Calculated properties

| Formula | Symmetry | Theory | Bandwidth of hyperbolic dispersion [eV] | Average imaginary part of the interband relative permittivity (800–2500 nm) |
|---|---|---|---|---|
| Y3Mg3IrCuGa | P-6, hexagonal | r²SCAN | 0.00 | 40 |